DFT results

Task: estimate the DFT (r2SCAN) result for CsSrHgF6 (Imma, no. 74).
Answer: ΔHf -2.7 eV atom⁻¹